DFT-r2SCAN run on BiS3Sc6 in P2_1/m finished: electron occupation of the 3p subshell per sulfur atom = 4.7, normalized first moment of the occupied S 3p projected density of states about EF = -5.59 eV
r2SCAN+rVV10 run on Hf2La2O5Te2 in I4/mmm finished: vibrational free energy F_vib at T = 50 K = 46 meV/atom, vibrational free energy F_vib at T = 100 K = 43 meV/atom, vibrational free energy F_vib at T = 200 K = 27 meV/atom, vibrational free energy F_vib at T = 298 K = 2 meV/atom, vibrational free energy F_vib at T = 600 K = -114 meV/atom, vibrational free energy F_vib at T = 1000 K = -326 meV/atom
r2SCAN+U run on CrF6Hf in I4/mmm finished: magnetic moment = 0.0 μ_B/atom
r2SCAN+rVV10 run on Mg3Sb2 in Fdd2 finished: electron effective mass = 0.42 m₀
DFT-r2SCAN run on GeRh2SiZn4 in P-6m2 finished: average Bader charge of Rh = -1.14 e, average Bader charge of Zn = 0.38 e, average Bader charge of Ge = 0.20 e, average Bader charge of Si = 0.55 e
DFT-r2SCAN run on AlCu2Ga3 in P-4m2 finished: 11 component of the elastic stiffness tensor in Voigt notation = 159 GPa, 12 component of the elastic stiffness tensor in Voigt notation = 50.8 GPa, 13 component of the elastic stiffness tensor in Voigt notation = 79.3 GPa, 33 component of the elastic stiffness tensor in Voigt notation = 139 GPa, 44 component of the elastic stiffness tensor in Voigt notation = 55.2 GPa, 66 component of the elastic stiffness tensor in Voigt notation = 29.8 GPa
r2SCAN with HSE06 band edges run on delafossite AgInO2, H interstitial finished: E(+1/0) - E_VBM = 1.56 eV, E_CBM - E(+1/0) = 0.06 eV
DFT-PBEsol run on Co4Ga in I4/m, -3.6% biaxial strain in the (001) plane finished: density of electronic states g(E) within roughly 0.2 eV on either side of the Fermi level = 1.311 states/eV per atom, degree of spin polarisation around EF = -64.13 %, maximum local spin moment = 1.306 Bohr magnetons, magnetocrystalline anisotropy energy (MAE, easy axis positive) = 0.149 meV/atom, Ku = 2.268 MJ/m³, M_orb for the most magnetic atomic species = 0.067 Bohr magnetons